| compound | symmetry | system | theory | result |
|---|---|---|---|---|
| MgScTi4Ni6 | I4/mmm | -0.8% strain applied along the [110] axis | r²SCAN | average volume per atom 14.0 Å^3/atom |
| AgInCr4Se8 | F-43m | - | r2SCAN + spin-orbit coupling | local orbital moment on Ag for spin quantisation along the a axis 0.004 Bohr magnetons; local orbital moment on Cr for spin quantisation along the a axis -0.005 Bohr magnetons |
| AcScPuO6 | P-31c | - | r²SCAN | size of the spin moment per plutonium atom with spin-orbit interaction included 1.82 Bohr magnetons; net spin magnetisation including spin-orbit coupling 1.79 μB per formula unit |
| K2PbZrTe4 | P2/m | - | r2SCAN+rVV10 | Te 5s orbital occupancy per atom 1.8; DOS-weighted average of E − E_VBM over occupied Te 5s states -10.74 eV; Te 5p orbital occupancy per atom 4.7; DOS-weighted average of E − E_VBM over occupied Te 5p states -2.19 eV |
| TaCo2In | Fm-3m | - | HSE06 | lowest optical phonon frequency at Γ (imaginary shown as negative) 148.1 cm⁻¹ |
| SrYCu10 | Pmmm | - | r²SCAN | Sr 4d partial density of states at the Fermi level per eV per Sr atom 0.57; Y 4d partial density of states at the Fermi level per eV per Y atom 1.00; Cu 3d partial density of states at the Fermi level per eV per Cu atom 0.13 |
| NaCl-type SnS | - | holes | HSE06 + spin-orbit coupling | Seebeck coefficient S at T = 600 K and doping concentration 1e+18 cm⁻³ -16 μV/K; Seebeck coefficient S at T = 600 K and doping concentration 1e+19 cm⁻³ 58 μV/K; Seebeck coefficient S at T = 600 K and doping concentration 1e+20 cm⁻³ 115 μV/K; Seebeck coefficient S at T = 600 K and doping concentration 1e+21 cm⁻³ 57 μV/K |
| Hf5Ge3N | P63/mcm | - | r²SCAN | Hf 5d partial density of states at the Fermi level per eV per Hf atom 0.49; Ge 4s partial density of states at the Fermi level per eV per Ge atom 0.004; Ge 4p partial density of states at the Fermi level per eV per Ge atom 0.079; N 2p partial density of states at the Fermi level per eV per N atom 0.057 |
| IrCoNiAl3 | Amm2 | - | PBEsol | average volume per atom 12.2 Å^3/atom |
| CuGaSeS | I212121 | Si(Ga), in the growth environment that most promotes this defect | r2SCAN with HSE06 band edges | defect formation energy ΔHD,q (q = +1, EF = EV) -0.20 eV; defect formation energy ΔHD,q (q = 0, EF = EV) 1.53 eV; defect formation energy ΔHD,q (q = -1, EF = EV) 3.49 eV |
| Sc4CuZn | P4/mmm | - | r²SCAN | theoretical band-gap energy 0.00 eV |
| AuSn4Sb2 | C2/m | - | r²SCAN | average volume per atom 29.3 Å^3/atom |